r²SCAN gives orthorhombic intermetallic La2FeRu2 (No. 71) a cell volume (10 atoms) of 211.8 Å³ and a volume per atom of 21.18 Å³.
SCAN predicts that bcc Fe (Im-3m) has a cell volume (2 atoms) of 23.11 Å³.
HSE06+D3 gives Rb2HfI6 (R-3) a cell volume (hexagonal axes) of 1193 Å³, a number of atoms in the cell of 27 and a volume per atom of 44.18 Å³.
r²SCAN gives RbNa2As (Pmmn) a cell volume of 254.4 Å³, a number of formula units Z of 2 and a volume per atom of 31.79 Å³.
r2SCAN+rVV10 predicts that orthorhombic ordered CoTeCl0.5Br0.5 (No. 25) has a cell volume of 133.1 Å³ and a number of atoms in the cell of 6.
GGA-PBEsol predicts that Rh3Ir5 (I-4m2) has a cell volume of 221.6 Å³, a number of atoms in the cell of 16 and a volume per atom of 13.85 Å³.
r2SCAN+rVV10 gives orthorhombic TbInZrS5 (terbium indium zirconium sulfide) (No. 62) a cell volume of 700.2 Å³ and a number of formula units Z of 4.
r2SCAN+rVV10 gives NaMgSnPS (P63mc) a cell volume (Z = 2) of 223.8 Å³.
HSE06 gives tetragonal Ag1 As1 Lu2 Se2 (No. 119) a cell volume of 365.9 Å³ and a number of formula units Z of 2.
r²SCAN predicts that tetragonal Hf2ZrNi4As4 (hafnium zirconium nickel arsenide) (No. 121) has a cell volume (22 atoms) of 378.9 Å³ and a volume per atom of 17.22 Å³.
GGA-PBEsol predicts that rhombohedral Mo2GaC (molybdenum gallium carbide) (No. 160) has a cell volume (hexagonal axes) of 155.1 Å³ and a number of formula units Z of 3.
MACE-MPA-0 (machine-learned potential) predicts that tetragonal intermetallic Ti2PdAu3 (No. 99) has a cell volume of 101.1 Å³, a number of atoms in the cell of 6 and a volume per atom of 16.85 Å³.